{"compound": "Y₇Ni₂Zn", "space_group": "No. 127", "method": "r2SCAN", "magnitude of the Zn quadrupole coupling constant [MHz]": 2.79, "position of the highest-frequency peak in the zinc NQR spectrum [MHz]": 0.838}
{"compound": "a-LaHfBiOx (La:Hf:Bi = 50:40:10)", "method": "r2SCAN+rVV10", "remark": "a learned potential made the glass", "vibrational specific heat (harmonic, T = 100 K) [J/(g K)]": 0.142, "vibrational specific heat (harmonic, T = 150 K) [J/(g K)]": 0.200, "vibrational specific heat (harmonic, T = 200 K) [J/(g K)]": 0.242, "vibrational specific heat (harmonic, T = 250 K) [J/(g K)]": 0.271, "vibrational specific heat (harmonic, T = 300 K) [J/(g K)]": 0.291, "vibrational specific heat (harmonic, T = 400 K) [J/(g K)]": 0.316}
{"compound": "AlF₃(011̄2)/Lu₂Ti₂O₇(100)", "method": "r2SCAN+rVV10 with HSE06 band edges", "valence-band edge of AlF₃ above that of Lu₂Ti₂O₇ [eV]": -4.95, "conduction-band edge of AlF₃ above that of Lu₂Ti₂O₇ [eV]": 1.52}
{"compound": "YBiMg₂O₆", "space_group": "No. 146", "system": "hole carriers", "method": "r2SCAN + SOC", "remark": "The holes are so heavy that they may hop rather than move in bands, which the calculation assumes", "300 K Seebeck coefficient when doped to 1e+18 carriers per cubic centimeter [μV K⁻¹]": 831, "300 K Seebeck coefficient when doped to 1e+19 carriers per cubic centimeter [μV K⁻¹]": 632, "300 K Seebeck coefficient when doped to 1e+20 carriers per cubic centimeter [μV K⁻¹]": 434, "300 K Seebeck coefficient when doped to 1e+21 carriers per cubic centimeter [μV K⁻¹]": 236}